Calculated properties

crystal & symmetry & method & result \\
\hline
cubic Mg$_2$Ge & - & revPBE & unit cell volume (Z = 4) 273.6 Å³; volume per atom 22.80 Å³ \\
In2SSeTe & Cc, monoclinic & r2SCAN & volume of the conventional unit cell 707.9 Å³; number of formula units Z 4; volume per atom 35.40 Å³ \\
Ti$_2$GeWN$_6$ & P2$_1$/m, monoclinic & r2SCAN & volume of the unit cell 985.6 Å³; number of formula units Z 8; volume per atom 12.32 Å³ \\
GaOF & Pmn2$_1$, orthorhombic & rev-vdW-DF2 & unit cell volume 64.80 Å³; number of formula units Z 2 \\
Co & Fm$\bar{3}$m, cubic & SCAN & unit cell volume (4 atoms) 42.68 Å³ \\
Tm$_5$In$_3$ & P6$_3$/mcm, hexagonal & r2SCAN & conventional cell volume (16 atoms) 441.4 Å³; volume per atom 27.59 Å³ \\
ordered Na$_{0.5}$Li$_{1.5}$Te & P$\bar{4}$m2, tetragonal & MACE-MPA-0 (machine-learned potential) & volume of the unit cell 155.3 Å³; number of atoms in the cell 6; volume per atom 25.88 Å³ \\
SiGeO4 & Cmmm & PBEsol & unit-cell volume 103.5 Å³; number of formula units Z 2; volume per atom 8.623 Å³ \\